First-principles data

- tetragonal IrRh4 (I4/m, no. 87): DFT-r2SCAN unscreened plasma energy of free electrons 9.00 eV, least unscreened plasma energy over polarisations 8.92 eV, lowest plasmon 9.04 eV, plasmonic quality −ε1/ε2 at 633 nm 1.0, sunlight absorbed by an opaque piece 17 %, daylight through a 10 nm film 9 %
- monoclinic SbAs2P (Pm, no. 6): r2SCAN+rVV10 unscreened plasma energy of free electrons 1.50 eV, least unscreened plasma energy over polarisations 0.99 eV, lowest plasmon 17.97 eV, sunlight absorbed by an opaque piece 52 %, daylight through a 10 nm film 18 %, width of hyperbolic range 0.00 eV
- orthorhombic FeVZr (Imma, no. 74): DFT-r2SCAN unscreened plasma energy of free electrons 3.81 eV, least unscreened plasma energy over polarisations 3.67 eV, lowest plasmon 9.33 eV, plasmonic quality −ε1/ε2 at 633 nm 0.08, sunlight absorbed by an opaque piece 40 %, daylight through a 10 nm film 17 %
- tetragonal CuPd4Y5 (P4/mmm, no. 123): DFT-r2SCAN unscreened plasma energy of free electrons 5.47 eV, least unscreened plasma energy over polarisations 5.18 eV, lowest plasmon 11.24 eV, plasmonic quality −ε1/ε2 at 633 nm 0.80, sunlight absorbed by an opaque piece 39 %, daylight through a 10 nm film 51 %
- orthorhombic In2ZnAgBa (Imm2, no. 44): DFT-r2SCAN unscreened plasma energy of free electrons 4.44 eV, least unscreened plasma energy over polarisations 4.19 eV, lowest plasmon 10.29 eV, plasmonic quality −ε1/ε2 at 633 nm 0.12, sunlight absorbed by an opaque piece 39 %, daylight through a 10 nm film 24 %
- trigonal Ni6Zr2Ge (P-3m1, no. 164): DFT-r2SCAN unscreened plasma energy of free electrons 3.25 eV, least unscreened plasma energy over polarisations 2.94 eV, lowest plasmon 15.21 eV, plasmonic quality −ε1/ε2 at 633 nm 0.14, sunlight absorbed by an opaque piece 38 %, daylight through a 10 nm film 19 %
- YScPtZn (F-43m): DFT-r2SCAN unscreened plasma energy of free electrons 4.26 eV, lowest plasmon 12.70 eV, plasmonic quality −ε1/ε2 at 633 nm 0.64, sunlight absorbed by an opaque piece 41 %, daylight through a 10 nm film 56 %, mean interband ε2 from 800 to 2500 nm 37
- TiCo2 (P63/mmc): DFT-r2SCAN unscreened plasma energy of free electrons 3.19 eV, least unscreened plasma energy over polarisations 3.00 eV, lowest plasmon 9.76 eV, plasmonic quality −ε1/ε2 at 633 nm 0.08, sunlight absorbed by an opaque piece 36 %, daylight through a 10 nm film 18 %
- rhombohedral Ag4CuS2 (R-3m, no. 166): DFT-r2SCAN unscreened plasma energy of free electrons 3.46 eV, least unscreened plasma energy over polarisations 3.25 eV, lowest plasmon 0.98 eV, width of clear window above plasmon 0.00 eV, sunlight absorbed by an opaque piece 66 %, daylight through a 10 nm film 48 %
- Sc4Rh2PtGa (R-3m): DFT-r2SCAN unscreened plasma energy of free electrons 4.96 eV, least unscreened plasma energy over polarisations 4.90 eV, lowest plasmon 13.01 eV, plasmonic quality −ε1/ε2 at 633 nm 0.48, sunlight absorbed by an opaque piece 40 %, daylight through a 10 nm film 52 %
- Sc2Nb (C2/m): DFT-r2SCAN unscreened plasma energy of free electrons 2.43 eV, least unscreened plasma energy over polarisations 1.95 eV, lowest plasmon 14.76 eV, plasmonic quality −ε1/ε2 at 633 nm 0.03, sunlight absorbed by an opaque piece 40 %, daylight through a 10 nm film 17 %
- orthorhombic SnPd2Sr (Pnma, no. 62): DFT-r2SCAN unscreened plasma energy of free electrons 3.40 eV, least unscreened plasma energy over polarisations 2.73 eV, lowest plasmon 11.00 eV, sunlight absorbed by an opaque piece 46 %, daylight through a 10 nm film 27 %, width of hyperbolic range 0.00 eV